Computed values

formula & space group & functional & energy above hull [meV/atom] & cohesive energy [eV/atom] & states at Fermi level [per eV per atom] & unenhanced Sommerfeld coefficient [mJ/(mol K²)] & density [g/cm³] \\
\hline
LaY7 & Fm-3m & DFT (r2SCAN) & 70 & 4.03 & 1.35 & 25.44 & 4.64 \\
orthorhombic ScTi$_3$Ru$_4$ & Pmmm & DFT (r2SCAN) & 8 & 6.19 & 0.26 & 4.88 & 8.28 \\